Simulation summary

DFT-r2SCAN predicts that Ca2YSnN (P4/mmm) has an energy above hull (E_hull) of 64 meV per atom, an E_coh of 4.45 eV atom⁻¹, a total DOS at the Fermi energy of 0.03 per eV per atom, a bare Sommerfeld coefficient of 0.40 mJ/(mol K²), a volumetric mass density of 4.44 g/cm3 and a heat of formation with spin-orbit effects included of -1.180 eV atom⁻¹.
PBEsol+DMFT gives Ti4InC2O (P-6m2) a Sommerfeld constant of 8.416 mJ/(mol K²).
r2SCAN+rVV10 predicts that Sr2LaTe3 (P-3m1) has an energy above hull (E_hull) of 30 meV per atom, an E_coh of 4.55 eV atom⁻¹, a total DOS at the Fermi energy of 0.32 per eV per atom, a bare Sommerfeld coefficient of 4.56 mJ/(mol K²), a volumetric mass density of 5.42 g/cm3 and a heat of formation with spin-orbit effects included of -1.937 eV atom⁻¹.
r2SCAN, quasi-harmonic to first order, at constant pressure, with the electrons' part, if any gives NiCu2Zn (P4/mmm) a C_p(300 K) from r2SCAN of 96.8 J/(mol K).
DFT-r2SCAN gives NbV2Sb (P42/mmc) an energy above hull (E_hull) of 72 meV per atom, an E_coh of 4.81 eV atom⁻¹, a total DOS at the Fermi energy of 0.34 per eV per atom, a bare Sommerfeld coefficient of 3.20 mJ/(mol K²), a volumetric mass density of 8.09 g/cm3 and a heat of formation with spin-orbit effects included of -0.233 eV atom⁻¹.
DFT-r2SCAN predicts that Y5GeS4 (I4/m) has an energy above hull (E_hull) of 1 meV per atom, an E_coh of 5.71 eV atom⁻¹, a total DOS at the Fermi energy of 0.34 per eV per atom, a bare Sommerfeld coefficient of 8.1 mJ/(mol K²) and a volumetric mass density of 4.86 g/cm3.
DFT-r2SCAN gives VCuSb (I4/mmm) an energy above hull (E_hull) of 55 meV per atom, an E_coh of 3.83 eV atom⁻¹, a total DOS at the Fermi energy of 0.50 per eV per atom, a bare Sommerfeld coefficient of 3.57 mJ/(mol K²), a volumetric mass density of 7.80 g/cm3 and a heat of formation with spin-orbit effects included of -0.126 eV atom⁻¹.
r2SCAN+rVV10 predicts that K2Pd2NpSe4 (C2/m) has an energy above hull (E_hull) of 66 meV per atom, an E_coh of 4.07 eV atom⁻¹, a total DOS at the Fermi energy of 0.57 per eV per atom, a bare Sommerfeld coefficient of 12.06 mJ/(mol K²), a volumetric mass density of 6.17 g/cm3 and a heat of formation with spin-orbit effects included of -1.123 eV atom⁻¹.